First-principles data

Task: estimate the r2SCAN meta-GGA result for CuNiSi [Pnma].
Answer: volume of the unit cell 133.8 Å³ and number of atoms in the cell 12

Q: What does DFT (PBEsol) give for RuW3Ta4 [Pmmm]?
A: The volume of the unit cell (8 atoms) is 130.2 Å³.

Q: What does r2SCAN meta-GGA give for ammonium chloride phase III?
A: The volume of the unit cell (Z = 1) is 56.28 Å³.

Task: estimate the r2SCAN+rVV10 result for GaKCs2F6 [R-3m].
Answer: volume of the unit cell (hexagonal axes, 60 atoms) 1123 Å³

Q: What does r2SCAN meta-GGA give for Ru7CrSi8 [R3]?
A: The volume of the unit cell (hexagonal axes) is 623.0 Å³ and the number of atoms in the cell is 48.

Q: What does DFT (PBEsol) give for GaAl3Se6 [R-3]?
A: The volume of the unit cell (hexagonal axes) is 635.8 Å³ and the number of atoms in the cell is 30.

Q: What does r2SCAN meta-GGA give for AgPtMg2 [Fm-3m]?
A: The volume of the unit cell (16 atoms) is 264.6 Å³.

Task: estimate the DFT (PBEsol) result for Au5KCs4 [P4/mmm].
Answer: volume of the unit cell 348.3 Å³ and number of formula units Z 1

Q: What does MS2 give for Ca2AsBr [P3m1]?
A: The volume of the unit cell is 127.7 Å³ and the number of atoms in the cell is 4.

Q: What does r2SCAN meta-GGA give for Ti2ZrHfO8 [Imm2]?
A: The volume of the unit cell is 277.0 Å³ and the number of formula units Z is 2.

Q: What does DFT (PBEsol) give for TaGe3 [I4/mmm]?
A: The volume of the unit cell is 134.2 Å³ and the number of atoms in the cell is 8.

Task: estimate the r2SCAN meta-GGA result for Al4Mn3 [Immm].
Answer: volume of the unit cell (Z = 2) 201.7 Å³ and volume per atom 14.41 Å³

Q: What does TM give for BiLa2Sb [P4/mmm]?
A: The volume of the unit cell is 139.3 Å³, the number of atoms in the cell is 4 and the volume per atom is 34.82 Å³.

Task: estimate the HSE06+D3 result for MgAu2F8 [C2/m].
Answer: volume of the unit cell 310.3 Å³, number of atoms in the cell 22 and volume per atom 14.10 Å³

Task: estimate the PET-OMAD-S (machine-learned potential) result for In3GaAsSb3 [Pmm2].
Answer: volume of the unit cell 251.4 Å³ and number of formula units Z 1

Q: What does DFT (PBEsol) give for NiPtRu2 [P4mm]?
A: The volume of the unit cell is 52.32 Å³ and the number of atoms in the cell is 4.

Task: estimate the r2SCAN meta-GGA result for Ba2SbCl [R-3m].
Answer: volume of the unit cell (hexagonal axes, 12 atoms) 483.2 Å³

Task: estimate the r2SCAN+D3(BJ) result for MoCl6 [P-31m].
Answer: volume of the unit cell 171.9 Å³ and number of formula units Z 1

Task: estimate the r2SCAN meta-GGA result for Lu3NbO7 [Cm].
Answer: volume of the unit cell (44 atoms) 547.4 Å³

Q: What does r2SCAN+rVV10 give for Cu2MoO4(SeO3) [P21/c]?
A: The volume of the unit cell (Z = 4) is 584.3 Å³.

Q: What does DFT (PBEsol) give for InAl5Zr12N6 [P-62m]?
A: The volume of the unit cell (24 atoms) is 390.0 Å³ and the volume per atom is 16.25 Å³.

Task: estimate the revPBE result for cubic cadmium difluoride.
Answer: volume of the unit cell (Z = 4) 169.7 Å³

Task: estimate the r2SCAN+U result for GeVBr2Cl2 [I212121].
Answer: volume of the unit cell (Z = 4) 670.1 Å³

Task: estimate the DFT (PBEsol) result for BiBa2Sb2 [Immm].
Answer: volume of the unit cell (10 atoms) 354.8 Å³